Computed values

With MACE-MPA-0 (machine-learned potential), we obtain for MnPt5 (P4/mmm) (remark: not the ground state) a frequency of the lowest Γ-point optical mode (negative values denote imaginary frequencies) of 52.90 cm^-1.
With PET-MAD-S 1.6 (machine-learned potential), we obtain for Cs2Na2CdP2 (R-3m) a frequency of the lowest Γ-point optical mode (negative values denote imaginary frequencies) of 34.86 cm^-1.
With PBEsol, we obtain for Ge2ClF5 (I4mm) a frequency of the lowest Γ-point optical mode (negative values denote imaginary frequencies) of -63.41 cm^-1, a mean electronic dielectric constant ε∞ of 2.975, a directionally averaged long-wavelength refractive index of 1.725 and an extraordinary minus ordinary refractive index of 0.233.
With PET-OMAD-S (machine-learned potential), we obtain for KAgSe (P4/nmm) (+1.8% shear strain between [001] and [110]) a frequency of the lowest Γ-point optical mode (negative values denote imaginary frequencies) of 46.30 cm^-1.
Calculations on Ta2CoAl3 (R-3m) (uniaxial strain ε = +0.5% along [11-20]) with SevenNet-l3i5 (machine-learned potential) yield a frequency of the lowest Γ-point optical mode (negative values denote imaginary frequencies) of 68.47 cm^-1.
With r2SCAN, we obtain for PtS (P42/mmc) (-0.5% uniaxial strain along [100]) a frequency of the lowest Γ-point optical mode (negative values denote imaginary frequencies) of 108.7 cm^-1.
Calculations on Co3Ag4Cu5 (P3m1) with PBEsol yield a frequency of the lowest Γ-point optical mode (negative values denote imaginary frequencies) of 24.20 cm^-1.
With PBEsol, we obtain for CuAlGaS3Br (Cm) (+3% [001]/[010] shear strain) a frequency of the lowest Γ-point optical mode (negative values denote imaginary frequencies) of 50.59 cm^-1.
With PET-OMAD-S (machine-learned potential), we obtain for ZrPdSn (P63mc) a frequency of the lowest Γ-point optical mode (negative values denote imaginary frequencies) of 90.07 cm^-1.
With r2SCAN, we obtain for Y3PtNi2 (P4/mmm) a frequency of the lowest Γ-point optical mode (negative values denote imaginary frequencies) of 56.76 cm^-1.
With PBEsol, we obtain for GaSb2BAs4 (P3m1) a frequency of the lowest Γ-point optical mode (negative values denote imaginary frequencies) of -32.00 cm^-1.
Calculations on Hg2Cd2Se3Te (Pm) with PBEsol yield a frequency of the lowest Γ-point optical mode (negative values denote imaginary frequencies) of 20.69 cm^-1.
Calculations on V2Mn (I4/mmm) (-1.5% biaxial strain in the (110) plane, other dimensions held) with PET-OMat-S (machine-learned potential) yield a frequency of the lowest Γ-point optical mode (negative values denote imaginary frequencies) of 233.5 cm^-1.
Calculations on ordered In0.2Ga0.4Al0.4P (Cm) with r2SCAN yield a frequency of the lowest Γ-point optical mode (negative values denote imaginary frequencies) of 72.56 cm^-1, a mean electronic dielectric constant ε∞ of 8.574 and a directionally averaged long-wavelength refractive index of 2.928.
With Stillinger-Weber (force field), we obtain for ordered HgSe0.5Te0.5 (I-42d) a frequency of the lowest Γ-point optical mode (negative values denote imaginary frequencies) of 55.88 cm^-1.
With PET-OMat-S (machine-learned potential), we obtain for ordered In0.5Ga0.5As0.75Sb0.25 (P3m1) ((0001) biaxial strain, ε = +1%) a frequency of the lowest Γ-point optical mode (negative values denote imaginary frequencies) of 31.18 cm^-1.
With r2SCAN, we obtain for KInSe (Cmcm) (at the lattice parameters of KAuSe) a frequency of the lowest Γ-point optical mode (negative values denote imaginary frequencies) of -77.45 cm^-1.
Calculations on scheelite lanthanum niobate ((001) biaxial strain, ε = +1.6%) with PBEsol yield a frequency of the lowest Γ-point optical mode (negative values denote imaginary frequencies) of 90.78 cm^-1, a mean electronic dielectric constant ε∞ of 4.743, a directionally averaged long-wavelength refractive index of 2.178 and an extraordinary minus ordinary refractive index of -0.061. In experiments on unstrained LaNbO4 (C2/c), the refractive index is 2.2 (at 589 nm, greatest principal value).
Calculations on CdBe2S2Se (Imm2) (-0.8% uniaxial strain along [100]) with r2SCAN yield a frequency of the lowest Γ-point optical mode (negative values denote imaginary frequencies) of 85.50 cm^-1, a mean electronic dielectric constant ε∞ of 5.590 and a directionally averaged long-wavelength refractive index of 2.364.
With rev-vdW-DF2, we obtain for Ge2Sb2S2Te3 (R3m) a frequency of the lowest Γ-point optical mode (negative values denote imaginary frequencies) of 30.02 cm^-1.
With MACE-MPA-0 (machine-learned potential), we obtain for AlIr2Sn2 (P-3m1) a frequency of the lowest Γ-point optical mode (negative values denote imaginary frequencies) of 83.81 cm^-1.
Calculations on CaN2Cl2 (C2/m) ((001) biaxial strain, ε = +2.4%) with rVV10 yield a frequency of the lowest Γ-point optical mode (negative values denote imaginary frequencies) of 39.27 cm^-1.
With PBEsol, we obtain for GdInAl3 (I4mm) (remark: not the ground state) a frequency of the lowest Γ-point optical mode (negative values denote imaginary frequencies) of 71.84 cm^-1.
With r2SCAN, we obtain for YInSe2 (R3m) a frequency of the lowest Γ-point optical mode (negative values denote imaginary frequencies) of 39.80 cm^-1.
Calculations on Ca3Al2As4 (C2/c) ((010) biaxial strain, ε = +1.2%) with r2SCAN yield a frequency of the lowest Γ-point optical mode (negative values denote imaginary frequencies) of 59.54 cm^-1.
With BEEF-vdW, we obtain for rhombohedral arsenic telluride ((0001) biaxial strain, ε = +0.8%) a frequency of the lowest Γ-point optical mode (negative values denote imaginary frequencies) of -48.72 cm^-1.
With PET-MAD-S 1.6 (machine-learned potential), we obtain for ordered HgPbAs0.5PSb0.5 (C2) (at the lattice parameters of Cd2Pb2AsP2Sb) a frequency of the lowest Γ-point optical mode (negative values denote imaginary frequencies) of 26.76 cm^-1.
Calculations on BaY2O4 (Cmcm) with PBEsol yield a frequency of the lowest Γ-point optical mode (negative values denote imaginary frequencies) of 57.50 cm^-1, a mean electronic dielectric constant ε∞ of 4.373, a directionally averaged lattice thermal conductivity κL at room temperature of 6.648 W/m·K, an isotropic average of the lattice thermal conductivity tensor at room temperature in the absence of isotopic disorder of 6.666 W/m·K and a directionally averaged long-wavelength refractive index of 2.091. In experiments on BaY2O4 (orthorhombic, Pnma), the thermal conductivity is 3.1 W/(m K) (298 K).
Calculations on full-Heusler Co2MnGa (uniaxial strain ε = -0.8% along [110]) with MACE-MPA-0 (machine-learned potential) yield a frequency of the lowest Γ-point optical mode (negative values denote imaginary frequencies) of 205.6 cm^-1.
With r2SCAN, we obtain for Fe2PtNi (R-3m) a frequency of the lowest Γ-point optical mode (negative values denote imaginary frequencies) of 57.06 cm^-1.
Calculations on MnCo2AgN (P4/mmm) with r2SCAN yield a frequency of the lowest Γ-point optical mode (negative values denote imaginary frequencies) of 150.3 cm^-1.
Calculations on B1 zinc oxide (uniaxial [001] strain of +1%, laterally clamped) with r2SCAN yield a frequency of the lowest Γ-point optical mode (negative values denote imaginary frequencies) of 206.5 cm^-1.